{"formula": "HfZr4N5", "sg": "I4/mmm, tetragonal", "xc": "PET-OMat-S (machine-learned potential)", "elastic tensor component C44 [GPa]": 100.7, "VRH Poisson's ratio": 0.272}
{"formula": "NaTbO2", "sg": "R-3m", "xc": "MACE-MPA-0 (machine-learned potential)", "elastic tensor component C44 [GPa]": 33.87, "VRH Poisson's ratio": 0.236, "longitudinal sound speed in the polycrystalline material [km/s]": 4.947, "polycrystalline shear wave velocity [km/s]": 2.907, "Debye temperature (elastic) [K]": 393.9}